First-principles data

U(C2O4)2·2H2O (C2/c, No. 15)
functional: r2SCAN+rVV10
elastic stiffness C11: 33.8 GPa
elastic stiffness C12: 16.1 GPa
elastic stiffness C13: 25.7 GPa
elastic stiffness C22: 81.8 GPa
elastic stiffness C23: 90.7 GPa
elastic stiffness C33: 112 GPa